Simulation summary

## BaMgBiH (barium magnesium bismuth hydride) (space group P4/nmm)
vdW-DF3-opt1 results
conventional cell volume (8 atoms): 204.4 Å³

## CdKGeAs2 (space group P-1)
r2SCAN+rVV10 results
conventional cell volume (Z = 4): 518.6 Å³

## Cu<sub>8</sub>As (copper arsenide) (space group I4/mmm)
DFT-r2SCAN results
conventional cell volume: 215.8 Å³
number of formula units Z: 2

## MnSi<sub>2</sub> (manganese disilicide) (space group P4/mmm)
PET-OMat-S (machine-learned potential) results
unit cell volume: 39.08 Å³
number of formula units Z: 1
volume per atom: 13.03 Å³

## FeGaB (space group I41/amd)
DFT-r2SCAN results
unit cell volume: 262.8 Å³
number of formula units Z: 8

## Ti<sub>2</sub>Ta<sub>2</sub>Ru<sub>2</sub>Co<sub>3</sub>Ni<sub>3</sub> (space group Cm)
MACE-MPA-0 (machine-learned potential) results
cell volume (Z = 2): 321.5 Å³

## Ba<sub>4</sub>SbO<sub>6</sub> (space group R-3c)
DFT-PBEsol results
cell volume (hexagonal axes, 66 atoms): 1196 Å³

## Sn<sub>2</sub>Cd<sub>3</sub>STe<sub>4</sub> (space group R3m)
PET-OMAD-S (machine-learned potential) results
unit cell volume (hexagonal axes, Z = 3): 1036 Å³